r2SCAN gives BaIr2P2 [No. 139] a superconducting gap of 0.34 meV, a gap spread of 46 %, a London penetration depth of 57 nm, a coherence length of 210 nm, a Sommerfeld coefficient with phonon enhancement of 9.3 mJ/(K² mol of formula units) and a states of both spins at Fermi level of 0.49 per eV per atom.
r²SCAN+rVV10 predicts that BaAgAsSe3 [No. 12] has a formation energy of -0.9 eV per atom.